Simulation summary

PBEsol+DMFT run on Hf2CrB6 (P6/mmm), (10-10) surface, 13.8 Å film finished: Sommerfeld parameter γ = 48.474 mJ/(mol K²)
PBEsol+DMFT run on W₆TiTa (P4/mmm, #123) finished: Sommerfeld parameter γ = 9.720 mJ/(mol K²)
PET-OMat, harmonic, on a structure that the potential relaxed and DFT didn't run on NiW2O7 (P-1) finished: ω_upper/ω_lower of the lowest phonon gap (MLIP, 1 if none) = 1, ZPE (MLIP) = 71.0 meV atom⁻¹, vibrational contribution to the entropy at T = 298 K (ML potential) = 187 J/(mol K)
r²SCAN+rVV10 run on non-crystalline SiB₀.₅C₃.₅₆₂N₁.₁₈₈ (2.788 g/cm3) (remark: a learned potential made the glass; the alloy has partly unmixed) finished: vibrational entropy at 300 K = 0.867 k_B per atom, E_ZPE = 141 meV atom⁻¹
PBEsol+DMFT run on Zr4CoAg (P4/mmm), (110) surface, 6.8 Å film finished: Sommerfeld parameter γ = 24.324 mJ/(mol K²)
PBEsol+DMFT run on Mn2AlB2 MAB phase (Cmmm), +2% uniaxial strain along [001], other dimensions held finished: Sommerfeld parameter γ = 25.675 mJ/(mol K²)
PBEsol+DMFT run on TaNb2Si6 (C222) finished: Sommerfeld parameter γ = 8.379 mJ/(mol K²)
r²SCAN run on EuCoGe3 (I4mm) finished: energy above the hull (EAH) = 0.0 meV atom⁻¹, E_coh = 4.16 eV/atom, N(E_F) = 0.52 per eV per atom, unenhanced Sommerfeld coefficient γ = 6.10 mJ/(mol K²), ρ = 7.88 g cm⁻³
PBEsol+DMFT run on NiBiSe (Pmn21) finished: Sommerfeld parameter γ = 6.411 mJ/(mol K²)
PET-OMAD-S (machine-learned potential) run on B1 zirconium carbide (ZrC) finished: average linear CTE at 300 K = 4.318 ppm/K, overall Grueneisen parameter (T = 300 K) = 1.198, C_p(300 K) = 38.22 J/(mol K), absolute entropy at 298.15 K = 34.80 J/(mol K); vs measured: linear thermal expansion coefficient = 6.6 10⁻⁶/K (ceramic, mean up to this temperature), heat capacity = 38 J/(mol K), standard entropy = 33.3 J/(mol K) (cubic, 298 K)
r²SCAN run on Co₄ScGe₆ (I4̄2m, #121) finished: energy above the hull (EAH) = 14 meV atom⁻¹, E_coh = 4.44 eV/atom, N(E_F) = 0.46 per eV per atom, unenhanced Sommerfeld coefficient γ = 12.0 mJ/(mol K²), ρ = 7.40 g cm⁻³
r²SCAN run on ordered LaMg₀.₅Zn₂.₅ (Cmcm, #63) finished: energy above the hull (EAH) = 82 meV atom⁻¹, E_coh = 2.40 eV/atom, N(E_F) = 0.65 per eV per atom, unenhanced Sommerfeld coefficient γ = 6.12 mJ/(mol K²), ρ = 6.00 g cm⁻³
r²SCAN run on AgCu₇ (P4/mmm, #123) finished: isochoric heat capacity C_V at T = 50 K = 55.2 J/(mol K), isochoric heat capacity C_V at T = 100 K = 130.4 J/(mol K), isochoric heat capacity C_V at T = 200 K = 177.6 J/(mol K), isochoric heat capacity C_V at T = 298 K = 188.8 J/(mol K), isochoric heat capacity C_V at T = 600 K = 196.8 J/(mol K), isochoric heat capacity C_V at T = 1000 K = 198.4 J/(mol K)
PBEsol+DMFT run on WVAl (P3m1, #156) finished: Sommerfeld parameter γ = 3.030 mJ/(mol K²)
PBEsol run on hexagonal close-packed titanium (Ti) finished: lowest optical-branch frequency at the BZ center (negative for an imaginary mode) = 126.9 cm^-1, average linear CTE at 300 K = 7.418 ppm/K, overall Grueneisen parameter (T = 300 K) = 1.099, C_p(300 K) = 24.31 J/(mol K), absolute entropy at 298.15 K = 31.75 J/(mol K); vs measured: linear thermal expansion coefficient = 8.4 10⁻⁶/K (α, high purity), Grüneisen parameter = 1.2 (hcp, 293 K), heat capacity = 25 J/(mol K) (α (hcp), 298 K), standard entropy = 30.6 J/(mol K) (298 K)
r²SCAN+rVV10 run on GaPt₂Te₃ (P3̄m1, #164) finished: energy above the hull (EAH) = 78 meV atom⁻¹, E_coh = 4.23 eV/atom, N(E_F) = 0.21 per eV per atom, unenhanced Sommerfeld coefficient γ = 3.00 mJ/(mol K²), ρ = 9.74 g cm⁻³, formation energy with SOC = -0.399 eV/atom
r²SCAN run on InMgCa₃ (Cmcm, #63) finished: energy above the hull (EAH) = 47 meV atom⁻¹, E_coh = 2.37 eV/atom, N(E_F) = 0.58 per eV per atom, unenhanced Sommerfeld coefficient γ = 6.90 mJ/(mol K²), ρ = 2.70 g cm⁻³
r²SCAN run on Ag₃Pd₂Ba (P6/mmm, #191) finished: energy above the hull (EAH) = 13 meV atom⁻¹, E_coh = 3.47 eV/atom, N(E_F) = 0.28 per eV per atom, unenhanced Sommerfeld coefficient γ = 4.02 mJ/(mol K²), ρ = 8.87 g cm⁻³
r²SCAN run on ramsdellite titanium dioxide (TiO2) (Pnma, #62) finished: isochoric heat capacity C_V at T = 50 K = 5.1 J/(mol K), isochoric heat capacity C_V at T = 100 K = 18.0 J/(mol K), isochoric heat capacity C_V at T = 200 K = 41.7 J/(mol K), isochoric heat capacity C_V at T = 298 K = 54.9 J/(mol K), isochoric heat capacity C_V at T = 600 K = 68.4 J/(mol K), isochoric heat capacity C_V at T = 1000 K = 72.3 J/(mol K); vs measured: TiO2 (rutile, P42/mnm): heat capacity = 55.2 J/(mol K) (single crystal, 300 K)
r²SCAN run on Al₂FeMn (I4/mmm, #139) finished: energy above the hull (EAH) = 0.0 meV atom⁻¹, E_coh = 4.06 eV/atom, N(E_F) = 0.47 per eV per atom, unenhanced Sommerfeld coefficient γ = 4.44 mJ/(mol K²), ρ = 5.11 g cm⁻³
r²SCAN run on Au₃CuLa₂Si₄ (P4̄m2, #115) finished: energy above the hull (EAH) = 43 meV atom⁻¹, E_coh = 4.70 eV/atom, N(E_F) = 0.35 per eV per atom, unenhanced Sommerfeld coefficient γ = 8.3 mJ/(mol K²), ρ = 9.06 g cm⁻³, formation energy with SOC = -0.664 eV/atom
r²SCAN run on cubic Ca₃PCl₃ finished: lowest optical-branch frequency at the BZ center (negative for an imaginary mode) = 77.10 cm^-1, average linear CTE at 300 K = 12.83 ppm/K, overall Grueneisen parameter (T = 300 K) = 1.150, C_p(300 K) = 165.90 J/(mol K), absolute entropy at 298.15 K = 231.63 J/(mol K)
r²SCAN run on Co₂LaGeN (Cmcm, #63) finished: energy above the hull (EAH) = 61 meV atom⁻¹, E_coh = 5.04 eV/atom, N(E_F) = 0.50 per eV per atom, unenhanced Sommerfeld coefficient γ = 5.90 mJ/(mol K²), ρ = 7.73 g cm⁻³
r²SCAN run on Zn₇Fe (Fm3̄m, #225) finished: energy above the hull (EAH) = 27 meV atom⁻¹, E_coh = 1.86 eV/atom, N(E_F) = 0.28 per eV per atom, unenhanced Sommerfeld coefficient γ = 5.20 mJ/(mol K²), ρ = 7.86 g cm⁻³; vs measured: Zn7Fe (δ1, P63/mmc): density = 7.25 g/cm³